DFT results

Q: What does r2SCAN+rVV10 give for MnPt7 intermetallic [Fm-3m]?
A: The volume of the conventional unit cell is 479.7 Å³ and the number of atoms in the cell is 32.

Task: estimate the PBEsol result for cesium lithium cadmium selenide (CsLiCdSe2) [I-4m2].
Answer: unit cell volume 275.6 Å³ and number of atoms in the cell 10

Task: estimate the MACE-MPA-0 (machine-learned potential) result for InGaAl4P2As4 [C2/m].
Answer: volume of the unit cell (Z = 2) 445.3 Å³

Task: estimate the r2SCAN result for aluminum titanium nitride (AlTi3N4) [Pm-3m].
Answer: volume of the conventional unit cell 74.16 Å³ and number of formula units Z 1

Task: estimate the PBEsol result for YRuAl2 [Cmcm].
Answer: conventional cell volume (Z = 4) 294.6 Å³ and volume per atom 18.41 Å³

Task: estimate the PBE result for cubic spinel cadmium indium oxide.
Answer: conventional cell volume 822.6 Å³ and number of atoms in the cell 56

Q: What does PET-OMat-S (machine-learned potential) give for erbium manganese silicide (ErMn2Si2) [I4/mmm]?
A: The unit cell volume (Z = 2) is 154.1 Å³.

Q: What does PBEsol give for orthorhombic calcium dichloride [Pnnm]?
A: The volume of the conventional unit cell is 164.2 Å³ and the number of atoms in the cell is 6.

Task: estimate the HSE12s result for nickel tin arsenide (Ni5SnAs2) [Immm].
Answer: volume of the conventional unit cell (Z = 2) 212.2 Å³

Task: estimate the r2SCAN+rVV10 result for CsLi2Ca2Br7 [I4/mmm].
Answer: cell volume (24 atoms) 717.6 Å³

Task: estimate the optPBE-vdW result for Zr6In3CAs2 [Cm].
Answer: unit cell volume (Z = 2) 521.2 Å³

Q: What does PBEsol give for In4Si3O12 [I-43d]?
A: The cell volume (Z = 4) is 933.2 Å³.

Q: What does SevenNet-0 (machine-learned potential) give for GeSi2 [Cm]?
A: The volume of the unit cell is 516.5 Å³ and the number of atoms in the cell is 24.

Q: What does rev-vdW-DF2 give for Ge2In2S5 [P-3m1]?
A: The cell volume V (Z = 1) is 193.0 Å³.

Q: What does r2SCAN give for SrEuH2Cl2 [P4mm]?
A: The cell volume is 114.6 Å³ and the number of atoms in the cell is 6.

Task: estimate the PET-OMat-S (machine-learned potential) result for SrIn4AgPd2 intermetallic [Immm].
Answer: unit cell volume 371.6 Å³ and number of formula units Z 2